Task: estimate the r²SCAN result for Nb4FeGa (P4/mcc).
Answer: maximum integrated spin magnetization within an atomic sphere 1.96 Bohr magnetons

Task: estimate the r²SCAN result for monoclinic ScPdZnO₄ (C2/c).
Answer: vibrational Helmholtz energy A_vib at 50 K 63 meV atom⁻¹, vibrational Helmholtz energy A_vib at 100 K 62 meV atom⁻¹, vibrational Helmholtz energy A_vib at 200 K 53 meV atom⁻¹, vibrational Helmholtz energy A_vib at 298 K 37 meV atom⁻¹, vibrational Helmholtz energy A_vib at 600 K -48 meV atom⁻¹ and vibrational Helmholtz energy A_vib at 1000 K -218 meV atom⁻¹

Task: estimate the r²SCAN result for the (100) surface of orthorhombic Ag₂S (P2₁2₁2₁).
Answer: surface ionization energy 5.62 eV

Q: What does r²SCAN give for the point defect Sn_Pb in trigonal Pb₂GeBr₆ (P-31m) (1 of 6 replaced) (remark: doubtful: it includes the strain energy of another functional's geometry)?
A: The substitutional energy is 0.78 eV.